Simulation summary

Crystal & Space group & Case & Method & Remark & Result \\
\hline
Sr$_{2}$Ag$_{3}$ZnAl$_{4}$ & #115 & - & r2SCAN & - & strontium 4d density of states at the Fermi energy per eV per strontium atom 0.56; silver 4d density of states at the Fermi energy per eV per silver atom 0.061; zinc 3d density of states at the Fermi energy per eV per zinc atom 0.013; aluminum 3p density of states at the Fermi energy per eV per aluminum atom 0.58 \\
CaMn4O8 & R-3m & - & HSE06 & - & theoretical min. direct gap 1.59 eV \\
hexagonal GeSb2Te4 & R-3m & Ge migration by the vacancy mechanism, charge: 2, path: the easiest & HSE06 on a learned potential's paths & - & migration energy 1.29 eV \\
SrAg$_{2}$TiF$_{8}$ & #10 & - & r2SCAN & - & hole effective mass along the b axis 5.2 m0; valence-band hole effective mass at an angle of 11° to the reciprocal axis c* 9.2 m0 \\
BaSrAu$_{2}$O$_{8}$ & #1 & - & r2SCAN & doubtful & formation energy -1.1 eV/atom \\
YScCu$_{2}$Ga$_{2}$ & #164 & - & HSE06 & - & min. optical phonon freq. at Γ (imag. as negative) 88.17 cm⁻¹ \\
In$_{6}$WO$_{12}$ & #148 & oxygen interstitial, in the growth that favours it most & r²SCAN with HSE06 band edges & - & formation energy at the VBM for charge state +4 0.42 eV; formation energy at the VBM for charge state +3 -0.27 eV; formation energy at the VBM for charge state +1 1.22 eV; formation energy at the VBM for charge state 0 2.68 eV; formation energy at the VBM for charge state -1 5.43 eV; formation energy at the VBM for charge state -2 7.23 eV \\
BaSc2Bi2S & P4/mmm & - & r²SCAN+rVV10 & - & Im ε$_{inter}$ at ħω = 3 eV 13; Im ε$_{inter}$ at ħω = 5 eV 6.1 \\